FeCo2Ni (I-4m2), -0.8% equibiaxial strain in (001) by DFT (r2SCAN) => DOS within ~0.2 eV of EF 0.704 states/eV per atom, average band velocity magnitude at EF 4.064 10⁵ m/s, DOS spin polarization near EF -63.25 %, maximum spin magnetic moment on a single atom 2.940 μ_B, M_orb for the most magnetic atomic species 0.052 μ_B, ΔE vs. the undeformed cell 0.673 meV atom⁻¹
HfMnCoPt (Pmmm), -1% equibiaxial strain in (001) by DFT (PBEsol) => DOS within ~0.2 eV of EF 0.598 states/eV per atom, average band velocity magnitude at EF 3.763 10⁵ m/s, DOS spin polarization near EF -66.53 %, maximum spin magnetic moment on a single atom 3.119 μ_B, ΔE vs. the undeformed cell 2.624 meV atom⁻¹, average of the two in-plane principal stresses (tension taken as positive) -3.077 GPa